First-principles data

U<sub>2</sub>TaC<sub>3</sub> in No. 187
functional: r²SCAN
cell volume: 161.3 Å³
number of formula units Z: 2

HfZr<sub>5</sub>In<sub>3</sub>N<sub>3</sub> in No. 8
functional: r²SCAN
cell volume: 417.0 Å³
number of atoms in the cell: 24

PbAs<sub>2</sub>O<sub>6</sub> in No. 162
functional: PBEsol
cell volume: 115.1 Å³
number of atoms in the cell: 9
volume per atom: 12.78 Å³

CuCoP<sub>2</sub>O<sub>7</sub> in No. 1
functional: r²SCAN+U
cell volume: 120.6 Å³
number of atoms in the cell: 11